DFT results

DFT (r2SCAN) gives LiFeAlH6 [R3] a conventional cell volume (hexagonal axes, Z = 3) of 167.4 Å³ and a volume per atom of 6.200 Å³. DFT (r2SCAN) gives intermetallic Pt4Cu2InGa [P4/mmm, tetragonal] a unit-cell volume of 235.1 Å³ and a number of formula units Z of 2. rev-vdW-DF2 predicts that Nb5Se2 (niobium selenide) [I4/mmm, tetragonal] has a volume of the conventional unit cell of 264.7 Å³ and a number of atoms in the cell of 14. DFT (r2SCAN) predicts that Li2PtO2 [C2/m] has a cell volume V of 105.6 Å³ and a number of formula units Z of 2. DFT (PBEsol) predicts that CdSTe4 [Pmn21, orthorhombic] has a cell volume V of 370.9 Å³ and a number of atoms in the cell of 12. Stillinger-Weber (force field) predicts that Cd4Zn2S3Se3 [P3m1, trigonal] has a unit cell volume (12 atoms) of 294.1 Å³. DFT (r2SCAN) predicts that TaRhW2 [P4/mmm] has a unit cell volume (Z = 1) of 63.97 Å³. Stillinger-Weber (force field) gives Cd3S2Te [I-4m2, tetragonal] a conventional cell volume (Z = 2) of 331.3 Å³. BEEF-vdW predicts that Sr2IrPtSn4 [Amm2] has a cell volume of 411.5 Å³ and a number of formula units Z of 2. DFT (LDA) predicts that purple plague (AuAl2) [Fm-3m] has a cell volume of 211.8 Å³ and a number of formula units Z of 4. PET-OMAD-S (machine-learned potential) predicts that TiGe (titanium germanide) [F-43m, cubic] has a unit cell volume of 191.8 Å³, a number of formula units Z of 4 and a volume per atom of 23.98 Å³. DFT (PBEsol) predicts that WMo3N4 [P-6m2] has a unit-cell volume of 78.85 Å³, a number of formula units Z of 1 and a volume per atom of 9.856 Å³. DFT (LDA) predicts that ordered Sc0.75In0.25N [Cmmm, orthorhombic] has a unit cell volume (16 atoms) of 180.8 Å³ and a volume per atom of 11.30 Å³. r2SCAN+rVV10 predicts that Na4Ag2SnCl8 (sodium silver tin chloride) [I4/mmm, tetragonal] has a unit-cell volume of 691.5 Å³ and a number of formula units Z of 2. PET-OMAD-S (machine-learned potential) predicts that Y2GaSb4 (yttrium gallium antimonide) [P-4m2, tetragonal] has a cell volume V of 181.8 Å³ and a number of atoms in the cell of 7. optB88-vdW predicts that TaTiN2 [Imm2] has a unit cell volume of 83.43 Å³ and a number of formula units Z of 2.